{"formula": "Ge4SSeTe2", "sg": "R3m, No. 160", "xc": "DFT-PBEsol", "lowest optical phonon at the zone centre (negative if imaginary) [cm⁻¹]": 37.73}
{"formula": "TaTe4", "sg": "P4/mcc", "xc": "optB88-vdW", "lowest optical phonon at the zone centre (negative if imaginary) [cm⁻¹]": 48.53}
{"formula": "Sr2Ni2Si5Ge", "sg": "Amm2, No. 38", "case": "external pressure of 4 GPa", "xc": "DFT-r2SCAN", "lowest optical phonon at the zone centre (negative if imaginary) [cm⁻¹]": 113.9}
{"formula": "montroydite (HgO)", "case": "-1% (001) biaxial strain", "xc": "rVV10", "lowest optical phonon at the zone centre (negative if imaginary) [cm⁻¹]": 35.74}
{"formula": "Cs2Cu2Cl2IBr", "sg": "Amm2, No. 38", "case": "ε_[001] = +4.5%, uniaxial", "xc": "DFT-PBEsol", "lowest optical phonon at the zone centre (negative if imaginary) [cm⁻¹]": 34.90}
{"formula": "AgBS2", "sg": "C2/c, No. 15", "xc": "rVV10", "lowest optical phonon at the zone centre (negative if imaginary) [cm⁻¹]": 46.92}
{"formula": "WFeIrRh", "sg": "I-4m2, No. 119", "xc": "DFT-HSE06", "lowest optical phonon at the zone centre (negative if imaginary) [cm⁻¹]": 141.4}
{"formula": "As2Se3", "sg": "C2/m, No. 12", "xc": "HSE06+D3(BJ)", "lowest optical phonon at the zone centre (negative if imaginary) [cm⁻¹]": 53.63}
{"formula": "La2NiN2", "sg": "I4/mmm, No. 139", "xc": "DFT-r2SCAN", "lowest optical phonon at the zone centre (negative if imaginary) [cm⁻¹]": 107.2}
{"formula": "In2Ga3As4Sb", "sg": "Cm, No. 8", "case": "at the lattice parameters of In2Al3As4Sb", "xc": "DFT-r2SCAN", "lowest optical phonon at the zone centre (negative if imaginary) [cm⁻¹]": 51.18}
{"formula": "RuCuBi2O6", "sg": "R3", "xc": "DFT-r2SCAN", "remark": "not the ground state; doubtful", "lowest optical phonon at the zone centre (negative if imaginary) [cm⁻¹]": 84.64}
{"formula": "Ba2ZnO2ClBr", "sg": "I4mm, No. 107", "xc": "r²SCAN+D3(BJ)-ATM", "lowest optical phonon at the zone centre (negative if imaginary) [cm⁻¹]": 68.89, "mean electronic relative permittivity": 3.842, "long-wavelength refractive index (mean over directions)": 1.960, "birefringence (extraordinary less ordinary index)": -0.028}
{"formula": "Ag2AuIn", "sg": "P4/mmm, No. 123", "xc": "DFT-HSE06", "lowest optical phonon at the zone centre (negative if imaginary) [cm⁻¹]": 71.77}
{"formula": "Li2ZrO3", "sg": "Cmmm, No. 65", "xc": "DFT-r2SCAN", "lowest optical phonon at the zone centre (negative if imaginary) [cm⁻¹]": 221.9}
{"formula": "Al3PAs2", "sg": "I-4m2", "case": "+1.6% biaxial strain in the (110) plane, other dimensions held", "xc": "PET-OMat-S+D3(BJ) (machine-learned potential)", "lowest optical phonon at the zone centre (negative if imaginary) [cm⁻¹]": 90.05}
{"formula": "Sr6ZrO8", "sg": "Fm-3m, No. 225", "case": "external pressure of 4 GPa", "xc": "DFT-r2SCAN", "lowest optical phonon at the zone centre (negative if imaginary) [cm⁻¹]": 73.95, "mean lattice thermal conductivity at 300 K [W/(m K)]": 7.072, "mean lattice thermal conductivity at 300 K with a single isotope of each element [W/(m K)]": 7.098}
{"formula": "C5N4", "sg": "R3c, No. 161", "case": "external pressure of 2 GPa", "xc": "PBEsol+D3(BJ)", "lowest optical phonon at the zone centre (negative if imaginary) [cm⁻¹]": 73.08}
{"formula": "Fe2NiPb", "sg": "F-43m, No. 216", "xc": "DFT-r2SCAN", "lowest optical phonon at the zone centre (negative if imaginary) [cm⁻¹]": 161.9}
{"formula": "NaAgO", "sg": "Cmme, No. 67", "xc": "DFT-PBEsol", "lowest optical phonon at the zone centre (negative if imaginary) [cm⁻¹]": 89.67}
{"formula": "Ba2Rh", "sg": "Fm-3m, No. 225", "case": "at the lattice parameters of Sr2Rh", "xc": "optPBE-vdW", "lowest optical phonon at the zone centre (negative if imaginary) [cm⁻¹]": 90.53}
{"formula": "RbIBr2", "sg": "R-3m, No. 166", "case": "at the lattice parameters of CsIBr2", "xc": "PBEsol+D4", "lowest optical phonon at the zone centre (negative if imaginary) [cm⁻¹]": 36.07, "mean electronic relative permittivity": 3.920, "long-wavelength refractive index (mean over directions)": 1.980, "birefringence (extraordinary less ordinary index)": 0.640}
{"formula": "Zr4Ta4Se3S", "sg": "I4mm, No. 107", "case": "at the lattice parameters of Ti4Ta4Se3S", "xc": "rVV10", "lowest optical phonon at the zone centre (negative if imaginary) [cm⁻¹]": 75.70}
{"formula": "NiAs-type TiSe", "case": "-1% (11-20) biaxial strain", "xc": "PET-MAD-S 1.6 (machine-learned potential)", "lowest optical phonon at the zone centre (negative if imaginary) [cm⁻¹]": 175.1}
{"formula": "SiSSe", "sg": "Cmmm", "case": "at 2 GPa", "xc": "r²SCAN+D3(BJ)", "lowest optical phonon at the zone centre (negative if imaginary) [cm⁻¹]": 55.04}